Calculated properties

## Na6TlCl8 (Fm-3m)
r2SCAN+rVV10 results
magnetic moment per formula unit: 0.00 μB

## Na4Au2O (I4/mmm)
r2SCAN results
net moment: 0.00 μB/formula unit